α-LiAlO2 (R-3m) by PET-OMat-S (machine-learned potential) => unit cell volume (hexagonal axes, 12 atoms) 99.06 Å³
MgTiIrGa (F4̄3m) by SCAN+rVV10 => unit cell volume (Z = 4) 232.5 Å³
Y2NBr3 (Ibam) by DFT-PBEsol => unit cell volume 564.1 Å³, number of formula units Z 4
Pd₂SnGe (Pmn2₁) by DFT (LDA) => unit cell volume 135.6 Å³, number of atoms in the cell 8
Ca2Cu2Cr2TeS5 (Pm) by DFT-r2SCAN => unit cell volume 233.1 Å³, number of atoms in the cell 12
TaSi₃C₃Sn (R3m) by vdW-DF-cx => unit cell volume (hexagonal axes) 322.6 Å³, number of formula units Z 3
Cd₃ZnS₄ (P4̄m2) by PET-OMAD-S (machine-learned potential) => unit cell volume 186.0 Å³, number of atoms in the cell 8
La₅AlS₄ (I4/m) by DFT-PBEsol => unit cell volume 515.0 Å³, number of formula units Z 2
Ba₁₆CuAl₆NbSb₈S₄₀ (P1) by HSEsol => unit cell volume 1895 Å³, number of formula units Z 1
Si-II by RPBE => unit cell volume (4 atoms) 62.05 Å³, volume per atom 15.51 Å³
InScO₃ (Cm) by DFT (LDA) => unit cell volume 245.0 Å³, number of atoms in the cell 20
Ti3MoC3N (Amm2) by DFT-r2SCAN => unit cell volume 160.0 Å³, number of atoms in the cell 16
CuGaO₂ (P3m1) by SevenNet-l3i5 (machine-learned potential) => unit cell volume (Z = 1) 49.20 Å³
Sr₂P₂S₆ (P2₁/c) by r2SCAN+rVV10 => unit cell volume 472.0 Å³, number of formula units Z 2
NaLiC2O4·8H2O (P-1) by r2SCAN+rVV10 => unit cell volume 245.1 Å³, number of formula units Z 1
TaZrCN (R3m) by DFT-PBEsol => unit cell volume (hexagonal axes, 12 atoms) 137.4 Å³, volume per atom 11.45 Å³